Task: estimate the r2SCAN+rVV10 result for Na2MgGeTe4 (I-42m).
Answer: magnetic moment 0.00 μB/formula unit

Q: What does PBEsol give for Mn2CoNi (P2/m) (remark: not the ground state)?
A: The magnetic moment is 6.09 μB/formula unit.

Q: What does r2SCAN give for Mn3RuAl4 (Pmma)?
A: The magnetic moment is 0.00 μB/formula unit.

Task: estimate the r2SCAN result for Co4NiIrCu2 (P2/m) (remark: another spin order may be lower).
Answer: magnetic moment 9.04 μB/formula unit

Q: What does PBE+U give for Eu2SrGe3O9 (C2/c) (remark: another spin order may be lower)?
A: The magnetic moment is 14.00 μB/formula unit.

Q: What does r2SCAN give for Eu4MgTi3O12 (P-1)?
A: The magnetic moment is 26.0 μB/formula unit.

Task: estimate the r2SCAN result for SrMnWO6 (P312).
Answer: magnetic moment 3.00 μB/formula unit

Q: What does LDA give for FePdNi2 (P4/mmm)?
A: The magnetic moment is 4.55 μB/formula unit.

Q: What does r2SCAN give for fluorite-type PtIn2?
A: The magnetic moment is 0.00 μB/formula unit.

Task: estimate the r2SCAN+rVV10 result for Zr3TiO8 (P1).
Answer: magnetic moment 0.00 μB/formula unit

Task: estimate the r2SCAN result for ScTi2Al4 (I4/mmm).
Answer: magnetic moment 0.00 μB/formula unit

Q: What does WC give for FePt4Co3 (P-4m2) (remark: another spin order may be lower)?
A: The magnetic moment is 9.28 μB/formula unit.